Simulation summary

r2SCAN+rVV10 predicts that Al2SeS2 (space group Cc, #9) has a unit cell volume of 447.2 Å³ and a number of formula units Z of 4. LDA gives Bi4Si3O12 (space group I-43d) a unit cell volume of 1047 Å³ and a number of atoms in the cell of 76. r²SCAN gives Bi2O2(SO4) (space group P2_1/c, #14) a unit cell volume (36 atoms) of 569.5 Å³ and a volume per atom of 15.82 Å³. HSE06 predicts that CaO has a unit cell volume (Z = 4) of 111.1 Å³ and a volume per atom of 13.89 Å³. optPBE-vdW gives Y4Sc2C3 (space group C2/m, #12) a unit cell volume of 383.6 Å³ and a number of atoms in the cell of 18. WC predicts that Ta2V2CN (space group P3m1, #156) has a unit cell volume (Z = 1) of 72.40 Å³. MACE-MPA-0 (machine-learned potential) predicts that LaSi2NbO8 (space group I-4m2, #119) has a unit cell volume of 294.0 Å³ and a number of atoms in the cell of 24. r²SCAN gives Y5Ge2Bi (space group I4/mcm, #140) a unit cell volume of 856.3 Å³ and a number of formula units Z of 4. PBEsol predicts that Sc2InN3 (space group P4/nmm) has a unit cell volume of 140.0 Å³ and a number of atoms in the cell of 12. r²SCAN gives perovskite KMgF3 (space group Pm-3m, #221) a unit cell volume (5 atoms) of 63.10 Å³ and a volume per atom of 12.62 Å³. GFN1-xTB (tight binding) gives rock-salt GaAs (space group Fm-3m) a unit cell volume of 157.1 Å³ and a number of formula units Z of 4. optB88-vdW gives MgSn2Bi2 (space group Cmc2_1, #36) a unit cell volume (Z = 4) of 625.4 Å³. r²SCAN predicts that ScTi2N2 (space group C2/m) has a unit cell volume of 241.8 Å³ and a number of formula units Z of 4. PBEsol predicts that O2-LiCoO2 has a unit cell volume (8 atoms) of 63.76 Å³. r2SCAN+rVV10 gives SrPoS3 (space group Pna2_1, #33) a unit cell volume (20 atoms) of 533.2 Å³. MACE-MPA-0 (machine-learned potential) gives PbZnSSe (space group Pmm2, #25) a unit cell volume (Z = 1) of 107.2 Å³.